DFT results

crystal	space group	method	volume of the unit cell [Å³]	number of formula units Z
Ca1 Cl3 Na1	Imm2, No. 44	r2SCAN+rVV10	263.5	2
Se3 Zr1	P2$_{1}$/m, No. 11	HSE06+D3	179.4	2